Compound & Space group & Case & Method & Result & experiment \\
\hline
rock-salt CaSe & Fm-3m & at 2 GPa & PBEsol+D3 & calculated band gap E$_g$ 1.94 eV & CaSe (NaCl type, Fm-3m) at ambient pressure: band gap 3.85 eV (single crystal, 2 K, indirect, X conduction band to Γ valence band) \\
nickeline (NiAs) & - & at 8 gigapascals & PET-OMAD-S (machine-learned potential) & polycrystalline shear modulus in the Voigt-Reuss-Hill approximation 49.19 GPa; Young's modulus E in the Hill approximation 135.2 GPa; single-crystal elastic constant C11 229.3 GPa; single-crystal elastic constant C12 165.1 GPa; single-crystal elastic constant C13 142.1 GPa; single-crystal elastic constant C33 261.6 GPa & - \\
alpha-ReO$_2$ & - & - & DFT (r2SCAN) & net spin moment 0.00 μ_B/atom & - \\
HfNbSi2 & R-3m & - & DFT (r2SCAN) & frequency of the lowest Γ-point optical mode (negative values denote imaginary frequencies) 136.7 1/cm & - \\
CuZn2GaSe4 & I-4 & - & r2SCAN+rVV10 & volume 22.0 Å^3/atom & - \\
RhAl & P63/mmc & - & WC & density of electronic states g(E) within roughly 0.2 eV on either side of the Fermi level 0.660 states/eV per atom & - \\
TlBrCl & I4$_1$ & - & r2SCAN+rVV10 & volume 32.9 Å^3/atom & - \\
B2 MnNi & - & fixed NiGa cell & MACE-MPA-0 (machine-learned potential) & B$_0$ 169 GPa & - \\
Co$_2$HfSi$_2$ & I4/mmm & - & PET-OMAD-S (machine-learned potential) & B$_0$ 189 GPa & - \\
TaWCo6 & P-6m2 & - & PET-OMat-S (machine-learned potential) & frequency of the lowest Γ-point optical mode (negative values denote imaginary frequencies) 98.86 1/cm & - \\
Sn$_2$Mg$_2$La & I4/mmm & - & DFT (r2SCAN) & ρ 5.28 g/cc; signed distance to the hull of all other phases (positive above) 35 meV per atom; cohesive energy of the solid 3.32 eV atom⁻¹; density of states at the Fermi level 0.47 per eV per atom & - \\
Al$_2$Hg$_3$S$_4$ & C2/m & - & r2SCAN+D4 & ρ 6.07 g/cc & - \\